Simulation summary

Task: estimate the DFT-r2SCAN result for ordered In0.6Al0.4P0.6As0.4 (space group R3m, rhombohedral).
Answer: cell volume per atom 25 Å^3/atom

Q: What does DFT-r2SCAN give for Ba2In3Sn4 (space group Cmce, orthorhombic)?
A: The 5s-projected electron count per Sn site in the occupied bands is 1.5, the mean energy of the filled tin 5s states measured from the Fermi level is -6.86 eV, the 5p-projected electron count per Sn site in the occupied bands is 2.9 and the mean energy of the filled tin 5p states measured from the Fermi level is -2.22 eV.